AlPt2Y2 [C2/c] | DFT (r2SCAN) | cell volume V (Z = 4): 415.4 Å³
In3P2As [Imm2] | DFT (r2SCAN) | cell volume V (12 atoms): 319.6 Å³
Cu4ScIn [F-43m] | MS0 | cell volume V (24 atoms): 340.6 Å³
GeSiO4 [P21] | PET-MAD-S 1.6 (machine-learned potential) | cell volume V: 174.1 Å³ | number of formula units Z: 2
HgKCsF6 [P3m1] | DFT (r2SCAN) (remark: doubtful: two programs disagree under PBEsol) | cell volume V: 159.0 Å³ | number of formula units Z: 1 | volume per atom: 17.67 Å³
tungsten diphosphide (WP2) [C2/m] | DFT (r2SCAN) | cell volume V: 176.4 Å³ | number of formula units Z: 4
Be2WScB2 [P-3m1] | DFT (r2SCAN) | cell volume V (Z = 1): 61.44 Å³
PbSn2HgSe4 [P2/m] | PET-OMat-S (machine-learned potential) | cell volume V: 220.7 Å³ | number of atoms in the cell: 8
ZrBiO4 [P2/c] | DFT (r2SCAN) | cell volume V (24 atoms): 328.8 Å³
SnIn2O [P63/mmc] | hybrid DFT (HSE06) | cell volume V (8 atoms): 164.6 Å³
Cd5MgSTe5 [Pmm2] | hybrid DFT (HSE06) | cell volume V: 398.8 Å³ | number of atoms in the cell: 12
BiPd5 [Cmme] | hybrid DFT (HSE06) | cell volume V: 390.4 Å³ | number of formula units Z: 4